First-principles data

We ran r2SCAN meta-GGA on the Zr-V-Fe compound ZrVFe4 (F-43m) and found that its magnetisation is 0.83 T and its spin polarisation at Fermi level is -30 %.
We ran r2SCAN meta-GGA on the Sr-Mg-Au compound Sr8Mg2Au (C2/m) and found that its magnetisation is 0.018 T and its spin polarisation at Fermi level is -4 %.
We ran r2SCAN+rVV10 on lithium cerium uranium selenide (Li3Ce3USe8) (R-3m) and found that its magnetisation is 0.15 T.
When sodium cerium iodide (Na3CeI6) (C2) is calculated with r2SCAN+U, the magnetisation is 0.029 T.